Computed values

MgNiTi(PO<sub>4</sub>)<sub>3</sub> (R3c) was studied in r²SCAN+U, where its net magnetic moment μ equals 0.1 μ_B/atom.
Ti<sub>3</sub>RhPdIn<sub>3</sub> (P-6) was studied in r²SCAN, where its net magnetic moment μ equals 0.0 μ_B/atom.
Within rMGGAC, Nb<sub>2</sub>CrFe<sub>3</sub> (P6<sub>3</sub>/mmc) (remark: doubtful) is found to have a net magnetic moment μ of 0.9 μ_B/atom.
Within r²SCAN+U, Sr2YCoO5 (Cc) is found to have a net magnetic moment μ of 0.0 μ_B/atom.
MgV2O4 (I41/amd) was studied in SCAN, where its net magnetic moment μ equals 0.0 μ_B/atom.
Ni<sub>15</sub>Al<sub>4</sub>Sn (P4/mmm) was studied in r²SCAN, where its net magnetic moment μ equals 0.2 μ_B/atom.
Np<sub>2</sub>PuO<sub>6</sub> (Immm) was studied in r²SCAN, where its net magnetic moment μ equals 0.0 μ_B/atom.
Within r²SCAN, YRu<sub>2</sub>SiC (Cmcm) is found to have a net magnetic moment μ of 0.0 μ_B/atom.
Within r²SCAN+rVV10, NaTlBr<sub>4</sub> (P2<sub>1</sub>2<sub>1</sub>2<sub>1</sub>) is found to have a net magnetic moment μ of 0.0 μ_B/atom.
Within r²SCAN, beta′-NbRu is found to have a net magnetic moment μ of 0.2 μ_B/atom.
Within r²SCAN+rVV10, ScTeS (Cmcm) is found to have a net magnetic moment μ of 0.0 μ_B/atom.
Within r²SCAN, Pt<sub>3</sub>Al<sub>5</sub>Ge (P3m1) is found to have a net magnetic moment μ of 0.0 μ_B/atom.